According to DFT-r2SCAN, Co3CuAl2 [Cm] (remark: doubtful: it relaxed to a cell whose proportions differ from the given one's by over 8%) has a conventional cell volume of 142.4 Å³, a number of formula units Z of 2 and a volume per atom of 11.87 Å³.
According to DFT-r2SCAN, ordered In0.75Ga0.25As0.5Sb0.5 [Amm2] has a conventional cell volume (16 atoms) of 484.6 Å³.